TiTaCo$_{6}$ [Fm$\bar{3}$m] by PBEsol => cell volume (32 atoms) 361.0 Å³
Ca$_{2}$HgI$_{4}$ [R$\bar{3}$m] by r²SCAN+rVV10 => cell volume (hexagonal axes) 847.8 Å³, number of atoms in the cell 21
wurtzite gallium mononitride by PBEsol => cell volume (4 atoms) 45.44 Å³
MoTe2 [P21/m] by r²SCAN+D4 => cell volume (12 atoms) 315.8 Å³
CSbO$_{3}$ [R$\bar{3}$m] by rVV10 => cell volume (hexagonal axes, Z = 6) 398.6 Å³
Pb$_{2}$AsI [Amm2] by rev-vdW-DF2 => cell volume (8 atoms) 263.8 Å³, volume per atom 32.98 Å³
SnPb$_{3}$ [P$\bar{4}$m2] by revTPSS => cell volume 160.1 Å³, number of atoms in the cell 4
CH$_{5}$NO$_{2}$ [Pc] by rVV10 (remark: doubtful: two programs disagree under rVV10) => cell volume 157.6 Å³, number of formula units Z 2
Hg$_{6}$Se$_{4}$TeS [C222] by SevenNet-l3i5 (machine-learned potential) => cell volume (24 atoms) 747.2 Å³
Ga₆InAlSb₈ [F4̄3m, No. 216] by PBE => cell volume (64 atoms) 1974 Å³, volume per atom 30.84 Å³
Mo6CoSe8 [R-3] by MACE-MPA-0 (machine-learned potential) => cell volume (hexagonal axes, 45 atoms) 911.9 Å³
Ga6P2As3Sb [P3m1] by r²SCAN => cell volume 228.2 Å³, number of atoms in the cell 12, volume per atom 19.02 Å³
Gd$_{3}$Ni [Cmcm] by r²SCAN => cell volume 438.1 Å³, number of formula units Z 4, volume per atom 27.38 Å³
LaAgTe$_{2}$ [P2/m] by r²SCAN+rVV10 => cell volume 267.3 Å³, number of formula units Z 2
Ag3In [C2/m] by PBE => cell volume (16 atoms) 310.9 Å³, volume per atom 19.43 Å³
MgCu$_{2}$Ga [Fm$\bar{3}$m] by PET-OMAD-S (machine-learned potential) => cell volume 218.6 Å³, number of atoms in the cell 16
AlB$_{7}$As$_{8}$ [Imm2] by PET-MAD-S 1.6+D3(BJ) (machine-learned potential) => cell volume (32 atoms) 620.5 Å³, volume per atom 19.39 Å³
PdOF3 [C2/m] by LDA => cell volume (20 atoms) 238.1 Å³, volume per atom 11.90 Å³
Rb$_{3}$LiPa$_{2}$Te$_{6}$ [C2/m] by r²SCAN+rVV10 => cell volume 902.4 Å³, number of atoms in the cell 24, volume per atom 37.60 Å³
LaZn$_{2}$AlGe [P4/nmm] by r²SCAN => cell volume 195.8 Å³, number of formula units Z 2, volume per atom 19.58 Å³
BiAlO3 [P212121] by r²SCAN => cell volume (Z = 4) 295.2 Å³
Mg$_{2}$Sc$_{2}$Zr$_{2}$N$_{3}$ [P$\bar{3}$m1] by r²SCAN => cell volume 139.3 Å³, number of atoms in the cell 9, volume per atom 15.48 Å³
LaPb3 [Pm-3m] by PBE => cell volume (4 atoms) 124.7 Å³, volume per atom 31.16 Å³
Zr$_{4}$Al$_{11}$Ge [Pmmm] by r²SCAN => cell volume (Z = 1) 274.9 Å³